At the r²SCAN shifted to the HSE06 gap level, rhodium(III) oxide (Rh₂O₃) in #167 shows a refractive index n (λ → ∞) of 3.20, an electronic dielectric constant of 10.2, a refractive index n (λ = 589 nm) of 3.61, a long-wavelength birefringence of 0.103, a birefringence Δn at 589 nm of 0.166 and a threshold energy for direct absorption of 1 per micrometer of 2.71 eV.

At the r²SCAN shifted to the HSE06 gap level, phase Pi Al₃H₃O₁₀Si₂ shows a refractive index n (λ → ∞) of 1.64, an electronic dielectric constant of 2.68, a refractive index n (λ = 589 nm) of 1.65, a long-wavelength birefringence of 0.034, a birefringence Δn at 589 nm of 0.034 and an Abbe number of 93.